| Formula | Space group | Functional | Remark | Result |
|---|---|---|---|---|
| rhombohedral LiNbN2 (lithium niobium nitride) | R-3m, rhombohedral | DFT (PBEsol) | - | volume of the unit cell (hexagonal axes) 147.6 Å³; number of atoms in the cell 12 |
| Ba2MgReO6 | Fm-3m | r2SCAN meta-GGA | - | unit-cell volume (40 atoms) 528.4 Å³; volume per atom 13.21 Å³ |
| rhombohedral intermetallic Ti6Ru6OsAl | R-3, rhombohedral | r2SCAN meta-GGA | - | unit cell volume (hexagonal axes) 600.2 Å³; number of formula units Z 3 |
| orthorhombic Zr4TiNbN6 (zirconium titanium niobium nitride) | Amm2, orthorhombic | PET-OMat-S (machine-learned potential) | - | cell volume (24 atoms) 276.6 Å³ |
| trigonal YAl3N4 (yttrium aluminum nitride) | P3m1, trigonal | PET-MAD-S 1.6 (machine-learned potential) | - | cell volume (8 atoms) 97.52 Å³ |
| orthorhombic Ca3Zn2Ge3 (calcium zinc germanide) | Cmcm, orthorhombic | r2SCAN meta-GGA | - | cell volume 732.8 Å³; number of formula units Z 4; volume per atom 22.90 Å³ |
| CaCu5-type LaNi5 | P6/mmm | HSE06+D3 | - | unit cell volume (Z = 1) 81.66 Å³ |
| tetragonal Zr2NbSi2 (zirconium niobium silicide) | P4/mbm, tetragonal | r2SCAN meta-GGA | - | conventional cell volume 177.6 Å³; number of formula units Z 2 |
| tetragonal Ag2CdGeS4 | I-4, tetragonal | r2SCAN meta-GGA | - | unit cell volume (Z = 2) 369.0 Å³ |
| bcc tungsten | - | r2SCAN meta-GGA | - | cell volume (2 atoms) 31.95 Å³ |
| Mn3FeAs4 | Pm | SevenNet-l3i5 (machine-learned potential) | - | conventional cell volume (Z = 1) 112.9 Å³ |
| monoclinic CaCrSi2O6 | C2/c, monoclinic | r²SCAN+U | - | volume of the conventional unit cell 461.6 Å³; number of atoms in the cell 40 |
| rhombohedral Cs2Re2S5 (cesium rhenium sulfide) | R-3c, rhombohedral | rev-vdW-DF2 | - | unit-cell volume (hexagonal axes, Z = 18) 4674 Å³ |
| rhombohedral AlB3N2P2 | R3m, rhombohedral | PET-OMat-S (machine-learned potential) | - | unit-cell volume (hexagonal axes) 241.7 Å³; number of atoms in the cell 24 |
| tetragonal intermetallic Mg2GdAu | I4/mmm, tetragonal | PET-OMat-S (machine-learned potential) | - | unit cell volume 169.0 Å³; number of formula units Z 2 |
| orthorhombic tin monoxide | Pnma, orthorhombic | DFT-LDA | doubtful: it relaxed to a cell whose proportions differ from the given one's by over 8% | volume of the conventional unit cell (8 atoms) 133.6 Å³; volume per atom 16.70 Å³ |